## IrNiCo8 (space group P3m1, trigonal)
PET-OMat-S (machine-learned potential) results
volume of the conventional unit cell (10 atoms): 113.8 Å³

## AgMg2AlTe4 (space group I-42m)
HSE06 results
volume of the conventional unit cell (16 atoms): 516.8 Å³

## Al2CuAg (space group P3m1, trigonal)
EAM (force field) results
remark: doubtful: it relaxed to a cell whose proportions differ from the given one's by over 8%
volume of the conventional unit cell: 62.95 Å³
number of formula units Z: 1

## Li2ScGaTe4 (space group I-4)
PET-OMat-S (machine-learned potential) results
volume of the conventional unit cell: 523.0 Å³
number of formula units Z: 2

## ordered Y2GeBr1.5Cl0.5 (space group Cm, monoclinic)
PET-MAD-S 1.6+D3(BJ) (machine-learned potential) results
volume of the conventional unit cell (20 atoms): 561.3 Å³

## ReVSe4 (space group Cm, monoclinic)
r2SCAN+D3(BJ) results
volume of the conventional unit cell: 242.3 Å³
number of atoms in the cell: 12

## ZnBe2Ca2SrSi3 (space group Cmcm, orthorhombic)
LDA results
volume of the conventional unit cell: 696.2 Å³
number of atoms in the cell: 36

## RuIrW2 (space group I4/mmm, tetragonal)
HSE06 results
volume of the conventional unit cell: 117.2 Å³
number of formula units Z: 2